At the r2SCAN+rVV10 with HSE06 band edges level, F on the Se site (F(Se)) in monoclinic AgInSeS [Cc] (defect formation energy minimized over growth conditions) shows a formation energy with Fermi level at valence band top (charge +1) of 0.48 eV, a formation energy with Fermi level at valence band top (charge 0) of 1.68 eV and a formation energy with Fermi level at valence band top (charge -1) of 2.91 eV. According to r2SCAN+rVV10 with HSE06 band edges, interstitial H (H(i)) in trigonal Ra2SrSe3 [P-3m1] (defect formation energy minimized over growth conditions) has a formation energy with Fermi level at valence band top (charge +1) of 0.19 eV and a formation energy with Fermi level at valence band top (charge -1) of 3.42 eV. According to r2SCAN with HSE06 band edges, interstitial H (H(i)) in Gd2S3-type yttria (defect formation energy minimized over growth conditions) has a formation energy with Fermi level at valence band top (charge +1) of -1.73 eV and a formation energy with Fermi level at valence band top (charge -1) of 4.83 eV. At the r2SCAN with HSE06 band edges level, Ho on the Te site (Ho(Te)) in alpha-tellurium dioxide [P41212] (defect formation energy minimized over growth conditions) shows a formation energy with Fermi level at valence band top (charge -1) of 3.12 eV. At the r2SCAN with HSE06 band edges level, Mg on the Cu site (Mg(Cu)) in triclinic YCuW2O8 [P-1] (defect formation energy minimized over growth conditions) (remark: further charges may be stable) shows a formation energy with Fermi level at valence band top (charge 0) of 1.68 eV. At the r2SCAN+rVV10 with HSE06 band edges level, interstitial H (H(i)) in monoclinic Al2Te5 [C2/m] (defect formation energy minimized over growth conditions) shows a formation energy with Fermi level at valence band top (charge +1) of 0.95 eV and a formation energy with Fermi level at valence band top (charge -1) of 1.91 eV. According to r2SCAN with HSE06 band edges, F on O's site in NaHf2(AsO4)3 [R-3c] (site 36f at 0.02 0.18 0.92, in the growth that favours it most) (remark: further charges may be stable) has a formation energy with Fermi level at valence band top (charge +1) of -1.75 eV and a formation energy with Fermi level at valence band top (charge -1) of 4.37 eV. At the r2SCAN+rVV10 with HSE06 band edges level, a Te antisite on the Se site (Te(Se)) in rhombohedral Ge2TeSe [R3m] (defect formation energy minimized over growth conditions) (remark: further charges may be stable) shows a formation energy with Fermi level at valence band top (charge 0) of -0.09 eV and a formation energy with Fermi level at valence band top (charge -2) of 0.56 eV. According to r2SCAN+rVV10 with HSE06 band edges, interstitial H in Cu2HgSiTe2Se2 [C2] (in the growth that favours it most) has a formation energy with Fermi level at valence band top (charge +1) of 1.28 eV and a formation energy with Fermi level at valence band top (charge -1) of 2.09 eV. At the r2SCAN+rVV10 with HSE06 band edges level, Te on I's site in RbI3 [Pnma] (site 4c at 0.13 0.25 0.54, in equilibrium with the phases into which the crystal would decompose) (remark: further charges may be stable) shows a formation energy with Fermi level at valence band top (charge +1) of 0.39 eV, a formation energy with Fermi level at valence band top (charge 0) of 1.49 eV and a formation energy with Fermi level at valence band top (charge -1) of 2.47 eV. At the r2SCAN with HSE06 band edges level, N on the S site (N(S)) in mohite (dicopper tin trisulfide) (4a site, fractional coordinates 0.37, 0.09, 0.12, growth limit where the defect forms most readily) (remark: further charges may be stable) shows a formation energy with Fermi level at valence band top (charge -1) of 2.44 eV. According to r2SCAN with HSE06 band edges, Si on the Ga site (Si(Ga)) in trigonal GaAlN2 [P3m1] (defect formation energy minimized over growth conditions) has a formation energy with Fermi level at valence band top (charge +1) of -2.54 eV and a formation energy with Fermi level at valence band top (charge 0) of 1.63 eV. At the r2SCAN with HSE06 band edges level, interstitial P (P(i)) in beta-silicon nitride (defect formation energy minimized over growth conditions) shows a formation energy with Fermi level at valence band top (charge +1) of 3.80 eV, a formation energy with Fermi level at valence band top (charge 0) of 5.98 eV, a formation energy with Fermi level at valence band top (charge -1) of 9.19 eV, a formation energy with Fermi level at valence band top (charge -2) of 13.55 eV and a formation energy with Fermi level at valence band top (charge -3) of 17.91 eV. At the r2SCAN with HSE06 band edges level, Pt on Sm's site in BaSm2PtO5 [P4/mbm] (in the growth that favours it most) shows a formation energy with Fermi level at valence band top (charge 0) of 2.57 eV, a formation energy with Fermi level at valence band top (charge -1) of 3.73 eV, a formation energy with Fermi level at valence band top (charge -2) of 5.96 eV and a formation energy with Fermi level at valence band top (charge -3) of 8.54 eV. At the r2SCAN with HSE06 band edges level, the Mg self-interstitial (Mg(i)) in spinel magnesium scandium selenide [Fd-3m] (defect formation energy minimized over growth conditions) (remark: further charges may be stable) shows a formation energy with Fermi level at valence band top (charge +2) of -2.02 eV, a formation energy with Fermi level at valence band top (charge +1) of -0.12 eV and a formation energy with Fermi level at valence band top (charge 0) of 1.88 eV. At the r2SCAN+rVV10 with HSE06 band edges level, a Zn antisite on the Mg site (Zn(Mg)) in trigonal MgZnSe2 [P3m1] (defect formation energy minimized over growth conditions) shows a formation energy with Fermi level at valence band top (charge 0) of -0.05 eV. At the r2SCAN with HSE06 band edges level, K on the Ba site (K(Ba)) in orthorhombic BaNdGaO4 [P212121] (defect formation energy minimized over growth conditions) shows a formation energy with Fermi level at valence band top (charge +1) of 1.08 eV, a formation energy with Fermi level at valence band top (charge 0) of 1.42 eV and a formation energy with Fermi level at valence band top (charge -1) of 2.32 eV. According to r2SCAN with HSE06 band edges, interstitial Bi in Bi12SnO20 [I23] (in the growth that favours it most) (remark: further charges may be stable) has a formation energy with Fermi level at valence band top (charge +3) of -3.33 eV. According to r2SCAN+rVV10 with HSE06 band edges, Li on the Mg site (Li(Mg)) in cubic MgCd3Te4 [P-43m] (defect formation energy minimized over growth conditions) (remark: further charges may be stable) has a formation energy with Fermi level at valence band top (charge +1) of 1.26 eV, a formation energy with Fermi level at valence band top (charge 0) of 1.09 eV and a formation energy with Fermi level at valence band top (charge -1) of 1.22 eV. At the r2SCAN with HSE06 band edges level, Li on the Mg site (Li(Mg)) in tetragonal MgCdSi2As4 [I-4] (defect formation energy minimized over growth conditions) shows a formation energy with Fermi level at valence band top (charge 0) of 1.06 eV and a formation energy with Fermi level at valence band top (charge -1) of 1.09 eV. According to r2SCAN with HSE06 band edges, N on the O site (N(O)) in triclinic Ag6Mo10O33 [P-1] (Wyckoff position 2i (0.19, 0.18, 0.52), chemical potentials set by the decomposition products) has a formation energy with Fermi level at valence band top (charge +1) of 4.54 eV and a formation energy with Fermi level at valence band top (charge -1) of 5.28 eV. At the r2SCAN with HSE06 band edges level, the Cl self-interstitial (Cl(i)) in monoclinic La(CN2)Cl [P21/m] (μi fixed by the host's decomposition phases) (remark: further charges may be stable) shows a formation energy with Fermi level at valence band top (charge +1) of 4.38 eV and a formation energy with Fermi level at valence band top (charge -1) of 7.20 eV. According to r2SCAN with HSE06 band edges, Cl on O's site in Li3NbO4 [P2/c] (site 4g at 0.26 0.14 0.02, in the growth that favours it most) (remark: further charges may be stable) has a formation energy with Fermi level at valence band top (charge 0) of 2.23 eV and a formation energy with Fermi level at valence band top (charge -1) of 6.54 eV. According to r2SCAN+rVV10 with HSE06 band edges, F on the Se site (F(Se)) in orthorhombic Cd2ZnSe3 [Imm2] (Wyckoff position 2b at (0, 0.5, 0.72), most favourable chemical potential limit for the defect) (remark: further charges may be stable) has a formation energy with Fermi level at valence band top (charge +1) of 0.01 eV and a formation energy with Fermi level at valence band top (charge -1) of 3.32 eV. According to r2SCAN+rVV10 with HSE06 band edges, N on S's site in BaPdS2 [Cmcm] (in the growth that favours it most) (remark: further charges may be stable) has a formation energy with Fermi level at valence band top (charge +1) of 2.88 eV, a formation energy with Fermi level at valence band top (charge 0) of 3.20 eV and a formation energy with Fermi level at valence band top (charge -1) of 4.49 eV. According to r2SCAN+rVV10 with HSE06 band edges, F on O's site in C12H12Br2CdN2O2 [P-1] (in equilibrium with the phases into which the crystal would decompose) has a formation energy with Fermi level at valence band top (charge +1) of 0.70 eV, a formation energy with Fermi level at valence band top (charge 0) of 2.58 eV and a formation energy with Fermi level at valence band top (charge -1) of 4.68 eV. At the r2SCAN+rVV10 with HSE06 band edges level, F on the O site (F(O)) in paralaurionite (lead hydroxychloride) (defect formation energy minimized over growth conditions) (remark: further charges may be stable) shows a formation energy with Fermi level at valence band top (charge +1) of -0.59 eV and a formation energy with Fermi level at valence band top (charge -1) of 5.11 eV. At the r2SCAN with HSE06 band edges level, a Cu antisite on the Li site (Cu(Li)) in monoclinic LiCuCO3 [P21/c] (defect formation energy minimized over growth conditions) shows a formation energy with Fermi level at valence band top (charge +1) of -0.36 eV, a formation energy with Fermi level at valence band top (charge 0) of 0.74 eV, a formation energy with Fermi level at valence band top (charge -1) of 3.66 eV and a formation energy with Fermi level at valence band top (charge -2) of 5.74 eV. At the r2SCAN+rVV10 with HSE06 band edges level, the Sn vacancy (V(Sn)) in orthorhombic BaZnSnS4 [Fdd2] (Wyckoff position 16b at (0.07, 0.38, 0.29), most favourable chemical potential limit for the defect) (remark: further charges may be stable) shows a formation energy with Fermi level at valence band top (charge +2) of -0.33 eV, a formation energy with Fermi level at valence band top (charge +1) of 0.90 eV, a formation energy with Fermi level at valence band top (charge 0) of 1.86 eV, a formation energy with Fermi level at valence band top (charge -1) of 4.56 eV, a formation energy with Fermi level at valence band top (charge -2) of 6.55 eV and a formation energy with Fermi level at valence band top (charge -3) of 9.52 eV. According to r2SCAN with HSE06 band edges, the O self-interstitial (O(i)) in monoclinic Ag2SO3 (silver sulfite) [P21/c] (defect formation energy minimized over growth conditions) (remark: further charges may be stable) has a formation energy with Fermi level at valence band top (charge +1) of 0.10 eV and a formation energy with Fermi level at valence band top (charge 0) of -0.09 eV. According to r2SCAN with HSE06 band edges, N on O's site in Ca4Ta2O9 [P21/c] (site 4e at 0.48 0.21 0.22, in the growth that favours it most) (remark: further charges may be stable) has a formation energy with Fermi level at valence band top (charge +3) of -3.33 eV, a formation energy with Fermi level at valence band top (charge +2) of -2.12 eV, a formation energy with Fermi level at valence band top (charge 0) of 2.04 eV and a formation energy with Fermi level at valence band top (charge -1) of 4.26 eV. According to r2SCAN with HSE06 band edges, In on the Li site (In(Li)) in ferroelectric lithium niobate [R3c] (defect formation energy minimized over growth conditions) (remark: further charges may be stable) has a formation energy with Fermi level at valence band top (charge +2) of -6.68 eV and a formation energy with Fermi level at valence band top (charge +1) of -2.26 eV.